FePTi (No. 62) | PBEsol+DMFT at 600 K with a fixed double counting, paramagnetic | calculated paramagnetic-phase band gap from dynamical mean-field theory: 0.0 eV | DMFT mass enhancement: 1.84 | DMFT Sommerfeld coefficient per mole of formula units: 17.5 mJ/(mol K²) | largest instantaneous local magnetic moment along one axis from DMFT: 1.85 Bohr magnetons | largest long-lived local moment along one axis in paramagnetic DMFT: 0.79 Bohr magnetons
Fe11MoSm (No. 44) | r2SCAN+DMFT at 600 K with a fixed double counting, paramagnetic (remark: 4f levels left out; 4f moments left out) | calculated paramagnetic-phase band gap from dynamical mean-field theory: 0.0 eV | largest instantaneous local magnetic moment along one axis from DMFT: 2.36 Bohr magnetons | largest long-lived local moment along one axis in paramagnetic DMFT: 1.70 Bohr magnetons
N3ScTi2 (No. 164), double counting: fixed, bands: r2scan, kelvin: 600 | r2SCAN+DMFT at 600 K with a fixed double counting, paramagnetic | calculated paramagnetic-phase band gap from dynamical mean-field theory: 0.0 eV | DMFT mass enhancement: 1.16 | DMFT Sommerfeld coefficient per mole of formula units: 5.5 mJ/(mol K²) | largest long-lived local moment along one axis in paramagnetic DMFT: 0.07 Bohr magnetons | largest instantaneous local magnetic moment along one axis from DMFT: 1.42 Bohr magnetons
Fe2MnV4 (No. 139), double counting: fixed, bands: r2scan, kelvin: 600 | r2SCAN+DMFT at 600 K with a fixed double counting, paramagnetic | calculated paramagnetic-phase band gap from dynamical mean-field theory: 0.0 eV
CTi2 (No. 166), double counting: fixed, bands: r2scan, kelvin: 600 | r2SCAN+DMFT at 600 K with a fixed double counting, paramagnetic | calculated paramagnetic-phase band gap from dynamical mean-field theory: 0.0 eV | DMFT mass enhancement: 1.14 | largest long-lived local moment along one axis in paramagnetic DMFT: 0.07 Bohr magnetons | largest instantaneous local magnetic moment along one axis from DMFT: 1.55 Bohr magnetons
MnMo3 (No. 123), double counting: fixed, bands: r2scan, kelvin: 600 | r2SCAN+DMFT at 600 K with a fixed double counting, paramagnetic | calculated paramagnetic-phase band gap from dynamical mean-field theory: 0.0 eV | largest long-lived local moment along one axis in paramagnetic DMFT: 0.86 Bohr magnetons | largest instantaneous local magnetic moment along one axis from DMFT: 2.10 Bohr magnetons
FeGa (No. 166) | PBEsol+DMFT at 600 K with a fixed double counting, paramagnetic | calculated paramagnetic-phase band gap from dynamical mean-field theory: 0.0 eV | largest instantaneous local magnetic moment along one axis from DMFT: 2.25 Bohr magnetons | long-lived local magnetic moment (DMFT): 1.65 Bohr magnetons
HfFeAlH (C2/m), double counting: fixed, bands: r2scan, kelvin: 600 | r2SCAN+DMFT at 600 K with a fixed double counting, paramagnetic | calculated paramagnetic-phase band gap from dynamical mean-field theory: 0.0 eV | largest long-lived local moment along one axis in paramagnetic DMFT: 0.98 Bohr magnetons | largest instantaneous local magnetic moment along one axis from DMFT: 1.93 Bohr magnetons
AlFe7 (No. 139) | r2SCAN+DMFT at 600 K with a fixed double counting, paramagnetic | calculated paramagnetic-phase band gap from dynamical mean-field theory: 0.0 eV | largest instantaneous local magnetic moment along one axis from DMFT: 2.55 Bohr magnetons | long-lived local magnetic moment (DMFT): 2.23 Bohr magnetons
FePd2Se2 (No. 72), double counting: fixed, bands: pbesol, kelvin: 600 | PBEsol+DMFT at 600 K with a fixed double counting, paramagnetic | calculated paramagnetic-phase band gap from dynamical mean-field theory: 0.0 eV | DMFT mass enhancement: 2.69 | DMFT Sommerfeld coefficient per mole of formula units: 20.8 mJ/(mol K²) | largest long-lived local moment along one axis in paramagnetic DMFT: 1.37 Bohr magnetons | largest instantaneous local magnetic moment along one axis from DMFT: 2.23 Bohr magnetons
C3Ca2Mn2 (No. 12), double counting: fixed, bands: pbesol, kelvin: 600 | PBEsol+DMFT at 600 K with a fixed double counting, paramagnetic | calculated paramagnetic-phase band gap from dynamical mean-field theory: 0.0 eV | DMFT mass enhancement: 1.28 | DMFT Sommerfeld coefficient per mole of formula units: 10.8 mJ/(mol K²) | largest long-lived local moment along one axis in paramagnetic DMFT: 0.27 Bohr magnetons | largest instantaneous local magnetic moment along one axis from DMFT: 1.87 Bohr magnetons
V3Mn6AlSi2 (Immm), double counting: fixed, bands: pbesol, kelvin: 600 | PBEsol+DMFT at 600 K with a fixed double counting, paramagnetic | calculated paramagnetic-phase band gap from dynamical mean-field theory: 0.0 eV | DMFT mass enhancement: 2.10 | DMFT Sommerfeld coefficient per mole of formula units: 66.4 mJ/(mol K²) | largest long-lived local moment along one axis in paramagnetic DMFT: 1.00 Bohr magnetons | largest instantaneous local magnetic moment along one axis from DMFT: 2.26 Bohr magnetons
YMgPd (P-62m) | PBEsol+DMFT at 600 K with a fixed double counting, paramagnetic | calculated paramagnetic-phase band gap from dynamical mean-field theory: 0.0 eV | DMFT mass enhancement: 1.00 | DMFT Sommerfeld coefficient per mole of formula units: 5.2 mJ/(mol K²) | largest instantaneous local magnetic moment along one axis from DMFT: 0.67 Bohr magnetons | largest long-lived local moment along one axis in paramagnetic DMFT: 0.01 Bohr magnetons
B3Mn (No. 12), double counting: fixed, bands: pbesol, kelvin: 600 | PBEsol+DMFT at 600 K with a fixed double counting, paramagnetic | calculated paramagnetic-phase band gap from dynamical mean-field theory: 0.0 eV | DMFT mass enhancement: 1.33 | DMFT Sommerfeld coefficient per mole of formula units: 2.6 mJ/(mol K²) | largest long-lived local moment along one axis in paramagnetic DMFT: 0.16 Bohr magnetons | largest instantaneous local magnetic moment along one axis from DMFT: 1.84 Bohr magnetons
Fe9Ge2Zn (No. 139) | PBEsol+DMFT at 600 K with a fixed double counting, paramagnetic | calculated paramagnetic-phase band gap from dynamical mean-field theory: 0.0 eV | largest instantaneous local magnetic moment along one axis from DMFT: 2.51 Bohr magnetons | largest long-lived local moment along one axis in paramagnetic DMFT: 2.16 Bohr magnetons
Co3Mn5 (No. 123), double counting: fixed, bands: r2scan, kelvin: 600 | r2SCAN+DMFT at 600 K with a fixed double counting, paramagnetic | calculated paramagnetic-phase band gap from dynamical mean-field theory: 0.0 eV | largest long-lived local moment along one axis in paramagnetic DMFT: 3.25 Bohr magnetons | largest instantaneous local magnetic moment along one axis from DMFT: 3.48 Bohr magnetons
CuMnVSe4 (Imma), double counting: fixed, kelvin: 600 | r2SCAN+DMFT at 600 K with a fixed double counting, paramagnetic | calculated paramagnetic-phase band gap from dynamical mean-field theory: 0.0 eV | largest long-lived local moment along one axis in paramagnetic DMFT: 3.38 Bohr magnetons | largest instantaneous local magnetic moment along one axis from DMFT: 3.60 Bohr magnetons
FeIr3Y2 (No. 194), double counting: fixed, kelvin: 600 | r2SCAN+DMFT at 600 K with a fixed double counting, paramagnetic | calculated paramagnetic-phase band gap from dynamical mean-field theory: 0.0 eV
Fe16Nb15Sb16 (No. 217), double counting: fixed, bands: pbesol, kelvin: 600 | PBEsol+DMFT at 600 K with a fixed double counting, paramagnetic | calculated paramagnetic-phase band gap from dynamical mean-field theory: 0.0 eV | DMFT mass enhancement: 1.68 | DMFT Sommerfeld coefficient per mole of formula units: 108.5 mJ/(mol K²) | largest long-lived local moment along one axis in paramagnetic DMFT: 0.57 Bohr magnetons | largest instantaneous local magnetic moment along one axis from DMFT: 1.78 Bohr magnetons
B2Ni5 (No. 15), u: 8.5, double counting: fixed, bands: r2scan, kelvin: 600 | r2SCAN+DMFT at 600 K with U = 8.5 eV and a fixed double counting, paramagnetic | calculated paramagnetic-phase band gap from dynamical mean-field theory: 0.0 eV | DMFT mass enhancement: 1.32 | DMFT Sommerfeld coefficient per mole of formula units: 9.3 mJ/(mol K²) | largest long-lived local moment along one axis in paramagnetic DMFT: 0.06 Bohr magnetons | largest instantaneous local magnetic moment along one axis from DMFT: 1.02 Bohr magnetons
Cr6Ge5SnTi6 (No. 189), double counting: fixed, bands: r2scan, kelvin: 600 | r2SCAN+DMFT at 600 K with a fixed double counting, paramagnetic | calculated paramagnetic-phase band gap from dynamical mean-field theory: 0.0 eV | largest long-lived local moment along one axis in paramagnetic DMFT: 1.48 Bohr magnetons | largest instantaneous local magnetic moment along one axis from DMFT: 2.48 Bohr magnetons
CoCrP (No. 62), double counting: fixed, kelvin: 600 | PBEsol+DMFT at 600 K with a fixed double counting, paramagnetic | calculated paramagnetic-phase band gap from dynamical mean-field theory: 0.0 eV | largest long-lived local moment along one axis in paramagnetic DMFT: 2.20 Bohr magnetons | largest instantaneous local magnetic moment along one axis from DMFT: 2.86 Bohr magnetons
MgCoGa2 (P21/c) | r2SCAN+DMFT at 600 K with a fixed double counting, paramagnetic | calculated paramagnetic-phase band gap from dynamical mean-field theory: 0.0 eV | DMFT mass enhancement: 1.24 | DMFT Sommerfeld coefficient per mole of formula units: 1.7 mJ/(mol K²) | largest instantaneous local magnetic moment along one axis from DMFT: 1.34 Bohr magnetons | largest long-lived local moment along one axis in paramagnetic DMFT: 0.10 Bohr magnetons
CaN4Ti2V (No. 13), double counting: following, kelvin: 600 | PBEsol+DMFT at 600 K, paramagnetic | calculated paramagnetic-phase band gap from dynamical mean-field theory: 0.0 eV
Zr2Ti2N3 (R-3m), double counting: following, bands: r2scan, kelvin: 600 | r2SCAN+DMFT at 600 K, paramagnetic | calculated paramagnetic-phase band gap from dynamical mean-field theory: 0.0 eV | DMFT mass enhancement: 1.11 | DMFT Sommerfeld coefficient per mole of formula units: 7.7 mJ/(mol K²) | long-lived local magnetic moment (DMFT): 0.09 Bohr magnetons | instantaneous local moment from dynamical mean-field theory: 1.484 Bohr magnetons
ZrMo7 (Im-3m) | PBEsol+DMFT at 600 K with a fixed double counting, paramagnetic | calculated paramagnetic-phase band gap from dynamical mean-field theory: 0.0 eV | DMFT mass enhancement: 1.09 | DMFT Sommerfeld coefficient per mole of formula units: 10.1 mJ/(mol K²) | instantaneous local moment from dynamical mean-field theory: 1.755 Bohr magnetons | long-lived local magnetic moment (DMFT): 0.08 Bohr magnetons
MnVWTe6 (P3m1), double counting: fixed, bands: r2scan, kelvin: 600 | r2SCAN+DMFT at 600 K with a fixed double counting, paramagnetic | calculated paramagnetic-phase band gap from dynamical mean-field theory: 0.0 eV | largest long-lived local moment along one axis in paramagnetic DMFT: 2.94 Bohr magnetons | largest instantaneous local magnetic moment along one axis from DMFT: 3.22 Bohr magnetons
Mn6N (No. 12) | PBEsol+DMFT at 600 K with a fixed double counting, paramagnetic | calculated paramagnetic-phase band gap from dynamical mean-field theory: 0.0 eV | largest instantaneous local magnetic moment along one axis from DMFT: 3.65 Bohr magnetons | largest long-lived local moment along one axis in paramagnetic DMFT: 3.46 Bohr magnetons
Al9Fe2 (No. 14) | PBEsol+DMFT at 600 K with a fixed double counting, paramagnetic | calculated paramagnetic-phase band gap from dynamical mean-field theory: 0.0 eV | DMFT mass enhancement: 1.17 | DMFT Sommerfeld coefficient per mole of formula units: 17.1 mJ/(mol K²) | largest instantaneous local magnetic moment along one axis from DMFT: 1.61 Bohr magnetons | largest long-lived local moment along one axis in paramagnetic DMFT: 0.19 Bohr magnetons
FeTh (No. 63), double counting: fixed, bands: r2scan, kelvin: 600 | r2SCAN+DMFT at 600 K with a fixed double counting, paramagnetic | calculated paramagnetic-phase band gap from dynamical mean-field theory: 0.0 eV | largest long-lived local moment along one axis in paramagnetic DMFT: 0.59 Bohr magnetons | largest instantaneous local magnetic moment along one axis from DMFT: 1.88 Bohr magnetons
ZnTi6N4 (P63/mmc), double counting: following, bands: r2scan, kelvin: 600 | r2SCAN+DMFT at 600 K, paramagnetic | calculated paramagnetic-phase band gap from dynamical mean-field theory: 0.0 eV | DMFT mass enhancement: 1.18 | DMFT Sommerfeld coefficient per mole of formula units: 16.6 mJ/(mol K²) | long-lived local magnetic moment (DMFT): 0.12 Bohr magnetons | instantaneous local moment from dynamical mean-field theory: 1.526 Bohr magnetons
V8MoTc2 (C2/m) | r2SCAN+DMFT at 600 K with a fixed double counting, paramagnetic | calculated paramagnetic-phase band gap from dynamical mean-field theory: 0.0 eV | DMFT mass enhancement: 1.20 | DMFT Sommerfeld coefficient per mole of formula units: 27.7 mJ/(mol K²) | largest instantaneous local magnetic moment along one axis from DMFT: 1.84 Bohr magnetons | largest long-lived local moment along one axis in paramagnetic DMFT: 0.20 Bohr magnetons